Task: estimate the Boltzmann equation in r2SCAN result for Mn4RhS8 (R3m, no. 160) (temperature: 300) (remark: without scattering by electrons or spins; metallic, and in good metals electrons carry most of the heat; the lattice part leaves out scattering by electrons, so may be too high).
Answer: lattice thermal conductivity (κxx + κyy + κzz)/3 at 300 K in r2SCAN 4.82 W m-1 K-1, lowest principal lattice thermal conductivity at 300 K from the phonon Boltzmann equation with r2SCAN force constants 4.46 W m-1 K-1 and lattice thermal conductivity anisotropy ratio κ_max/κ_min at 300 K (BTE, r2SCAN) 1.24

Task: estimate the r2SCAN+rVV10 result for Sr(OH)2·H2O (Pmc21) (remark: without LO-TO splitting).
Answer: highest optical phonon frequency at Γ 3775 cm-1